Calculated properties

With r2SCAN+U+rVV10, we obtain for cubic Mn2NF3 (F-43m) a stabilisation energy of the lowest-energy order found (collinear or non-collinear) with respect to the candidate's own magnetic order of 0.0 meV per magnetic atom, a non-collinear energy gain ΔE at fixed cell and atomic positions of 0.0 meV per magnetic atom, an E(lowest collinear) − E(noncollinear) of 0.0 meV per magnetic atom, a noncoplanar stabilization energy relative to the most stable coplanar or collinear spin configuration of 0.0 meV per magnetic atom, a ΔE = E(FM) − E(lowest order, noncollinear included) of 0.0 meV per magnetic atom and a magnetization allowing for noncollinear spins of 1.05 T. Calculations on trigonal Mo4TcO14 (P3m1) with r2SCAN+U yield a stabilisation energy of the lowest-energy order found (collinear or non-collinear) with respect to the candidate's own magnetic order of 55.6 meV per magnetic atom, a non-collinear energy gain ΔE at fixed cell and atomic positions of 6.3 meV per magnetic atom, a relative spin angle θ for the closest neighbors that are not collinear of 120 °, an E(lowest collinear) − E(noncollinear) of 4.2 meV per magnetic atom, a noncoplanar stabilization energy relative to the most stable coplanar or collinear spin configuration of 0.0 meV per magnetic atom and a ΔE = E(FM) − E(lowest order, noncollinear included) of 176 meV per magnetic atom.